First-principles data

Formula, Symmetry, Functional, Result
Ti2FePtSb2, I-42d, r²SCAN, nearest neighbours (Fe–Sb) 2.55 Å; nearest neighbours (Ti–Fe) 2.57 Å; nearest neighbours (Ti–Pt) 2.66 Å
RbTl(BH4)2, R-3m, r2SCAN shifted to the HSE06 gap with spin–orbit coupling, onset of direct absorption at 1 per μm 5.22 eV; theoretical onset above band gap 0.04 eV; onset of direct absorption at 10 per μm 5.51 eV; direct absorption at 589 nm 0.00 per μm; efficiency of an ideal solar cell 0.5 μm thick by direct absorption 0.0 %
K4CuAgAs2, C2/m, r2SCAN+rVV10, distance to the next valence band 0.23 eV
Rb4Li2BiSb, Amm2, r²SCAN, lowest optical phonon at the zone centre (negative if imaginary) 42.50 cm⁻¹